First-principles data

DFT-r2SCAN run on intermetallic Zr2NiAl2 in C2/c finished: principal EFG component V_zz at the Zr site = 3.19 ×10²¹ V/m², EFG asymmetry parameter η at the Zr site = 0.72, Zr NQCC (absolute value) = 13.6 MHz, highest Zr NQR frequency = 3.76 MHz, principal EFG component V_zz at the Ni site = -3.21 ×10²¹ V/m², EFG asymmetry parameter η at the Ni site = 0.05
r2SCAN+rVV10 run on indium selenide In19Se18 in P-3m1 finished: bulk elastic modulus = 15 GPa
DFT-HSE06 run on lithium peroxide (LiO) in P-6m2, (11-20) surface, 9.3 Å slab finished: avg. NN distance r_NN = 1.712 Å, film thickness measured between the outermost atomic centers = 7.730 Å, shortest nearest-neighbor distance = 1.475 Å
DFT-r2SCAN run on Cu2NbAl in P4/mmm finished: ΔH_f = -0.15 eV atom⁻¹
DFT-r2SCAN run on TbB3O6 in Pbcn, at 300 K finished: median v_g (heat carriers, lowest-κ direction) = 2.2 km/s, τ_median of heat carriers along the axis of smallest κ = 8.4 ps
DFT-PBEsol run on Ag2Ga2SeTe3 in C2 finished: calculated min. direct gap = 0.236 eV
r2SCAN+rVV10 with HSE06 band edges run on Cd5TeS4 in I-4m2, native S interstitial finished: zero-phonon line for electron capture in charge state +1 = 1.15 eV, E_rel (e⁻ capture at q = +1) = 0.43 eV, mean phonon energy E_ph for capture of an electron by the +1 charge state = 20 meV, lower bound on the HR factor for electron capture at charge +1 = 21.8, classical nonradiative multiphonon (NMP) barrier for electron capture in charge state +1 = 0.30 eV, luminescence band maximum for radiative capture of an electron by the defect with charge +1 = 0.72 eV
r2SCAN shifted to the HSE06 gap run on CaMgBe2H8 in P-3 finished: long-wavelength refractive index = 1.82, clamped-ion dielectric permittivity ε(∞) = 3.31, refractive index at 589 nm = 1.86, long-wavelength birefringence = 0.003, double refraction for 589 nm light = 0.002, Abbe number = 28